{"compound": "Sr2YCu2AlO7", "space_group": "Ima2", "system": "at a temperature of 600 K", "method": "r2SCAN meta-GGA", "50% thermal conductivity accumulation frequency [cm^-1]": 75, "90% thermal conductivity accumulation frequency [cm^-1]": 529}
{"compound": "magnesium aluminum nitride (Mg3Al2N4)", "space_group": "C2/c", "system": "at a temperature of 600 K", "method": "r2SCAN meta-GGA", "50% thermal conductivity accumulation frequency [cm^-1]": 102, "90% thermal conductivity accumulation frequency [cm^-1]": 354}